Computed values

Task: estimate the r2SCAN result for FeTe in No. 194.
Answer: cell volume (Z = 2) 83.72 Å³

Task: estimate the PBEsol result for BeO2 in No. 205.
Answer: conventional cell volume 78.01 Å³, number of formula units Z 4 and volume per atom 6.501 Å³

Q: What does HSE06 give for Sr2MnZnO2SeS in No. 156?
A: The cell volume V is 329.8 Å³ and the number of atoms in the cell is 16.

Q: What does rVV10 give for ordered Ta0.25Nb0.75Se2 in No. 160?
A: The cell volume (hexagonal axes) is 822.9 Å³ and the number of atoms in the cell is 36.

Q: What does r2SCAN give for GdPt2 in Fd-3m?
A: The volume of the conventional unit cell (Z = 8) is 452.4 Å³ and the volume per atom is 18.85 Å³.

Task: estimate the r2SCAN result for YAgSnTe3 in P21/m.
Answer: volume of the conventional unit cell 368.3 Å³ and number of formula units Z 2

Task: estimate the r2SCAN+rVV10 result for Sr2MgP2 in No. 62.
Answer: unit cell volume (20 atoms) 537.8 Å³ and volume per atom 26.89 Å³

Q: What does PBEsol give for MgSnPAs in I212121?
A: The unit cell volume is 418.0 Å³, the number of formula units Z is 4 and the volume per atom is 26.12 Å³.

Task: estimate the r2SCAN+rVV10 result for Cs2TlPbBr6 in No. 14.
Answer: unit-cell volume (Z = 2) 768.8 Å³

Task: estimate the EAM (force field) result for Pt3Au in No. 221.
Answer: volume of the conventional unit cell (4 atoms) 62.02 Å³ and volume per atom 15.51 Å³

Task: estimate the HSE06+D3(BJ) result for CdBiSbF8 in No. 8.
Answer: unit cell volume (Z = 2) 340.1 Å³

Q: What does BEEF-vdW give for Zr2TiSSe5 in Cm?
A: The conventional cell volume is 470.7 Å³, the number of formula units Z is 2 and the volume per atom is 26.15 Å³.

Task: estimate the Stillinger-Weber (force field) result for Cd2Zn6SeS5Te2 in Cmm2.
Answer: conventional cell volume 756.7 Å³ and number of formula units Z 2

Q: What does r2SCAN give for ordered K0.5Li0.5N3 in No. 12?
A: The unit cell volume is 232.2 Å³, the number of atoms in the cell is 16 and the volume per atom is 14.51 Å³.

Task: estimate the r2SCAN result for PrNdF6 in No. 26.
Answer: unit cell volume (Z = 2) 217.6 Å³

Q: What does r2SCAN give for Zr4TaC4 in I4/m?
A: The unit cell volume is 252.5 Å³, the number of formula units Z is 2 and the volume per atom is 14.03 Å³.